MnSnPAs (space group I2$_1$2$_1$2$_1$) by DFT-PBEsol (remark: not the ground state) => conventional cell volume 359.8 Å³, number of atoms in the cell 16, volume per atom 22.49 Å³
AuBO3 (space group P21/c) by r2SCAN+rVV10 => cell volume V 231.6 Å³, number of atoms in the cell 20
Ba$_2$LaCu$_4$Au (space group R-3m) by DFT-r2SCAN => unit-cell volume (hexagonal axes) 620.4 Å³, number of formula units Z 3, volume per atom 25.85 Å³
Sr$_3$Au$_4$Al$_2$ (space group C2/m) by DFT-PBEsol => unit-cell volume 433.6 Å³, number of formula units Z 2, volume per atom 24.09 Å³
C40 NbSi$_2$ (space group P6$_4$22) by DFT-PBEsol => cell volume 129.4 Å³, number of formula units Z 3
YAgCd (space group C2/m) by DFT-HSE06 (remark: doubtful: it relaxed to a cell whose proportions differ from the given one's by over 8%) => volume of the unit cell 281.5 Å³, number of atoms in the cell 12
Mn$_3$(PO$_4$)$_2$ (space group R-3m) by r2SCAN+U => unit cell volume (hexagonal axes) 422.8 Å³, number of formula units Z 3
Pd11Ag24Sb (space group Cm) by DFT-r2SCAN => cell volume 1196 Å³, number of formula units Z 2
Fe$_2$Al$_3$ (space group I4/mmm) by DFT-r2SCAN => unit cell volume 124.2 Å³, number of formula units Z 2, volume per atom 12.42 Å³
Ni$_2$Co$_4$PdPt (space group Pm) by DFT-PBEsol => cell volume (8 atoms) 94.13 Å³, volume per atom 11.77 Å³
LaCuRhGe$_2$ (space group I-4m2) by DFT-r2SCAN => cell volume V 185.4 Å³, number of atoms in the cell 10
WSSe (space group P-3m1) by optB88-vdW => volume of the unit cell 120.1 Å³, number of formula units Z 2
Ti3Sn (space group Pm-3m) by OFR2 => cell volume V 70.42 Å³, number of formula units Z 1
NbMoMgC (space group P-3m1) by DFT-PBEsol => volume of the unit cell (Z = 2) 119.5 Å³
InGaPAs (space group Pmm2) by DFT-HSE06 => cell volume 290.2 Å³, number of atoms in the cell 12
cinnabar-type HgSe (space group P3121) by r2SCAN+D4 => unit cell volume 160.6 Å³, number of formula units Z 3
CsNbF$_6$ (space group R-3) by DFT-r2SCAN => conventional cell volume (hexagonal axes, Z = 3) 434.2 Å³
FeNi$_3$Be$_4$ (space group Im-3m) by DFT-r2SCAN => volume of the unit cell (Z = 2) 140.5 Å³
MnCo7 (space group Fm-3m) by DFT-r2SCAN => unit cell volume 356.8 Å³, number of formula units Z 4, volume per atom 11.15 Å³
cubic SrTiO$_3$ (space group Pm-3m) by B3LYP => unit cell volume 60.60 Å³, number of formula units Z 1
NbAu5 (space group P2/m) by HISS => volume of the unit cell 104.8 Å³, number of atoms in the cell 6, volume per atom 17.47 Å³
CsDySb$_2$Te$_5$ (space group Pnma) by DFT-r2SCAN => unit cell volume (Z = 4) 1363 Å³, volume per atom 37.85 Å³
Co$_4$SiGe (space group Pmn2$_1$) by DFT-r2SCAN => volume of the conventional unit cell 130.8 Å³, number of atoms in the cell 12
TiMoSe$_4$ (space group P-6m2) by r2SCAN+D3(BJ) => cell volume (Z = 1) 127.2 Å³
CuTiSe$_2$ (space group P-3m1) by DFT-PBE => unit cell volume 71.64 Å³, number of formula units Z 1
Li$_2$Fe$_3$VO$_8$ (space group R-3m) by r2SCAN+U => unit-cell volume (hexagonal axes) 437.2 Å³, number of atoms in the cell 42, volume per atom 10.41 Å³
SbGaPAs (space group R3m) by DFT-PBEsol => unit cell volume (hexagonal axes) 318.8 Å³, number of atoms in the cell 12, volume per atom 26.57 Å³
HfNb$_2$Re$_3$ (space group P4/mmm) by DFT-r2SCAN => cell volume V (6 atoms) 99.66 Å³
AgAs$_2$ (space group Pnnm) by DFT-PBE => volume of the conventional unit cell (6 atoms) 138.4 Å³, volume per atom 23.07 Å³
Sc$_2$ZnO$_4$ (space group R3m) by DFT-PBEsol => unit cell volume (hexagonal axes) 253.9 Å³, number of atoms in the cell 21
V$_8$Rh (space group I4/mmm) by DFT-r2SCAN => unit cell volume (18 atoms) 237.6 Å³
double perovskite Ba$_2$ZnOsO$_6$ by DFT-PBE => cell volume V 545.7 Å³, number of atoms in the cell 40, volume per atom 13.64 Å³